Computed values

CuIr2O6 (space group P42/mnm), (101) surface, ending in half a plane of Cu over O / r²SCAN / E$_{vac}$ − E$_F$ 6.36 eV